Computed values

Task: estimate the r²SCAN result for Cu2GeS3 (space group Imm2, #44).
Answer: compressive thermal stress along a per unit temperature rise in a fixed cell at room temperature 2.8 MPa/K, ∂Pb/∂T at constant strain at room temperature 2.8 MPa/K and compressive thermal stress along c per unit temperature rise in a fixed cell at room temperature 2.8 MPa/K